{"compound": "Ge8SnSi", "space_group": "Cm", "method": "r2SCAN meta-GGA", "unit cell volume [Å³]": 472.2, "number of atoms in the cell": 20}
{"compound": "Ag2 Ga3", "space_group": "P-3m1, trigonal", "method": "MACE-MPA-0 (machine-learned potential)", "unit cell volume [Å³]": 98.23, "number of formula units Z": 1}
{"compound": "HfSi2O6", "space_group": "C2/c", "method": "r2SCAN meta-GGA", "unit cell volume [Å³]": 455.4, "number of formula units Z": 4}
{"compound": "Ga2 Ru1", "space_group": "I4/mmm, tetragonal", "method": "GAM", "unit cell volume [Å³]": 85.35, "number of atoms in the cell": 6, "volume per atom [Å³]": 14.22}